First-principles data

When Br4STl6 [P4/mnc] is calculated with r2SCAN+rVV10, the centroid of the Tl-projected phonon DOS is 46 1/cm, the centroid of the S-projected phonon DOS is 181 1/cm and the centroid of the Br-projected phonon DOS is 75 1/cm.

We ran r²SCAN on tau-Al3B6Ni20 and found that its centroid of the Ni-projected phonon DOS is 223 1/cm, its centroid of the Al-projected phonon DOS is 268 1/cm and its centroid of the B-projected phonon DOS is 519 1/cm.

When Al16Hf6Pt7 [Fm-3m] is calculated with r²SCAN, the centroid of the Hf-projected phonon DOS is 116 1/cm, the centroid of the Pt-projected phonon DOS is 111 1/cm and the centroid of the Al-projected phonon DOS is 297 1/cm.

We ran r²SCAN on Ca2MgN2 [P21/c] and found that its centroid of the Ca-projected phonon DOS is 219 1/cm, its centroid of the Mg-projected phonon DOS is 316 1/cm and its centroid of the N-projected phonon DOS is 398 1/cm.

When DyVO3 [Pnma] is calculated with r2SCAN+U, the centroid of the Dy-projected phonon DOS is 133 1/cm, the centroid of the V-projected phonon DOS is 313 1/cm and the centroid of the O-projected phonon DOS is 439 1/cm.

When C3N2Ti6 [C2/m] is calculated with r²SCAN, the centroid of the Ti-projected phonon DOS is 300 1/cm, the centroid of the C-projected phonon DOS is 614 1/cm and the centroid of the N-projected phonon DOS is 523 1/cm.

When langasite-type Ba3O14P2TeZn3 is calculated with r²SCAN, the centroid of the Ba-projected phonon DOS is 102 1/cm, the centroid of the Zn-projected phonon DOS is 183 1/cm, the centroid of the P-projected phonon DOS is 637 1/cm, the centroid of the Te-projected phonon DOS is 254 1/cm and the centroid of the O-projected phonon DOS is 467 1/cm.

We ran r2SCAN+rVV10 on ordered CdTe0.5S0.5 [P-4m2] and found that its centroid of the Cd-projected phonon DOS is 96 1/cm, its centroid of the Te-projected phonon DOS is 112 1/cm and its centroid of the S-projected phonon DOS is 233 1/cm.

When C4H6MnN6O3 [P21/c] is calculated with r2SCAN+rVV10, the centroid of the Mn-projected phonon DOS is 169 1/cm, the centroid of the C-projected phonon DOS is 841 1/cm, the centroid of the O-projected phonon DOS is 385 1/cm, the centroid of the N-projected phonon DOS is 579 1/cm and the centroid of the H-projected phonon DOS is 1676 1/cm.

When low-temperature Ge3Ru2 is calculated with r²SCAN, the centroid of the Ru-projected phonon DOS is 203 1/cm and the centroid of the Ge-projected phonon DOS is 187 1/cm.

When GePtSe [Pca21] is calculated with r²SCAN, the centroid of the Pt-projected phonon DOS is 136 1/cm, the centroid of the Ge-projected phonon DOS is 206 1/cm and the centroid of the Se-projected phonon DOS is 189 1/cm.

When AgGe2As3 [Cc] is calculated with r²SCAN, the centroid of the Ag-projected phonon DOS is 96 1/cm, the centroid of the Ge-projected phonon DOS is 176 1/cm and the centroid of the As-projected phonon DOS is 169 1/cm.

When Li2NbO3 [C2/m] is calculated with r²SCAN, the centroid of the Li-projected phonon DOS is 322 1/cm, the centroid of the Nb-projected phonon DOS is 254 1/cm and the centroid of the O-projected phonon DOS is 429 1/cm.

When Cu2HgSe2SiTe2 [Fmm2] is calculated with r2SCAN+rVV10, the average phonon frequency ⟨ω⟩ is 146 1/cm, the Debye temperature from the first moment of the phonon density of states is 281 K, the largest phonon DOS gap is 143 1/cm, the zero-point energy correction is 27.2 meV per atom and the cv at 298 K is 0.245 J/(g K).

We ran r²SCAN on Al8Fe4Y [I4/mmm] and found that its centroid of the Y-projected phonon DOS is 153 1/cm, its centroid of the Fe-projected phonon DOS is 217 1/cm and its centroid of the Al-projected phonon DOS is 276 1/cm.

When Br6Li2U [C2/m] is calculated with r2SCAN+U, the centroid of the Li-projected phonon DOS is 198 1/cm, the centroid of the U-projected phonon DOS is 98 1/cm and the centroid of the Br-projected phonon DOS is 91 1/cm.